DFT results

According to r2SCAN+rVV10, Zr3In2N2 (P-3m1) has a magnetization M of 0.00 Bohr magnetons per atom.

At the r2SCAN+rVV10 level, Rb3Ca2USe6 (No. 12) shows a magnetization M of 0.00 Bohr magnetons per atom.